Calculated properties

According to r2SCAN+rVV10, the (100) surface of Mo7TeF48 (Im-3m) has a γ_surf of 0.0 J/m^2.
According to DFT-r2SCAN, TaSi (Cm, #8) has a net magnetization of 0.0 Bohr magnetons per atom.